Formula; Space group; Case; observed; Theory; Theoretical electronic band gap [eV]
Ti5Hg; Pmmn; -; -; r2SCAN; 0.0
(11-20)-oriented Al3Rh surface; P6_3/mmc, #194; 8.5 Å thin film; -; HSE06; 0.0
(110)-oriented Ga2PdMn surface; P4/mmm, #123; 3.9 Å thin film; -; HSE12s; 0.0
Pa2ThNa2Te6; C2/m, #12; -; -; HSE06; 0.0
EuCaBr4; P2/m, #10; -; -; HSE06; 3.3
Ca2Ba2P2O; I4/mmm, #139; at the lattice parameters of Ba2Ca2As2O; -; DD-r2SCANH; 1.7
BeFrCl3; C2/m, #12; -; -; HSE06; 7.0
PtAgCaGe2; I-4m2, #119; -; -; HSE12s+SOC; 0.0
SnO2; Ama2; -; SnO2 (P42/mnm): band gap = 3.47 eV (298 K); Hartree-Fock; 12.2
(100)-oriented AlAg surface; C2/m, #12; 12.2 Å thin film; -; vdW-DF-C09; 0.0
MnAs2Se4; C2/m, #12; -; -; HSE06; 1.2
Ru3Ge; Fm-3m, #225; -; -; SCAN+rVV10; 0.0